DFT results

* tetragonal WRuCu in I4mm, #107: AM05 density of electronic states g(E) within roughly 0.2 eV on either side of the Fermi level 0.894 states/eV per atom, average Fermi velocity 2.226 10⁵ m/s
* tetragonal CdAu5P in P4/mmm, #123: HSE density of electronic states g(E) within roughly 0.2 eV on either side of the Fermi level 0.285 states/eV per atom
* rhombohedral Hf3S2SeTe3 in R3, #146: rVV10 density of electronic states g(E) within roughly 0.2 eV on either side of the Fermi level 0.183 states/eV per atom
* trigonal CoAu3Al4 in P-3m1, #164: OFR2 density of electronic states g(E) within roughly 0.2 eV on either side of the Fermi level 0.504 states/eV per atom
* tetragonal VNbO4 in I-4m2, #119: r²SCAN density of electronic states g(E) within roughly 0.2 eV on either side of the Fermi level 0.341 states/eV per atom, spin polarisation near the Fermi level 88.84 %, maximum spin magnetic moment on a single atom 1.812 μB, energy relative to the P-421m phase 62.66 meV per atom
* tetragonal NbAg2Au in I4/mmm, #139: optB88-vdW density of electronic states g(E) within roughly 0.2 eV on either side of the Fermi level 0.562 states/eV per atom, average Fermi velocity 3.541 10⁵ m/s
* Ti2Cu3Ni in Cmmm: BEEF-vdW density of electronic states g(E) within roughly 0.2 eV on either side of the Fermi level 1.214 states/eV per atom
* monoclinic HfNb2Sn(100) in P21/m, #11, 8.5 Å slab: HSE12 density of electronic states g(E) within roughly 0.2 eV on either side of the Fermi level 0.599 states/eV per atom